According to r²SCAN, Ga10NiPr3 (Pmmm, #47) has a Δ_SC (no 4f moments) of 0.023 meV, a superconducting penetration depth λ_L (4f moments omitted) of 65 nm, a ξ (no 4f moments) of 4100 nm, a phonon-enhanced Sommerfeld coefficient of 11 mJ/(K² mol of formula units), a sum of the spin-up and spin-down DOS at the Fermi energy of 0.24 per eV per atom and a ħΩ_p of 3.6 eV.